When rhombohedral RuRh₄Pd₂ in R3̄m, No. 166 is calculated with DFT (PBEsol), the net magnetic moment per f.u. is 0.00 μB. When Mn3VON3 in R3m is calculated with DFT (r2SCAN), the net magnetic moment per f.u. is 4.99 μB. We ran r2SCAN+U on NiTeO3 in Pnma and found that its net magnetisation is 0.00 μB per formula unit. We ran DFT (r2SCAN) on tetragonal Sc₅Zn₂Sn in I4/mcm, No. 140 and found that its net moment per formula unit is 0.00 μB.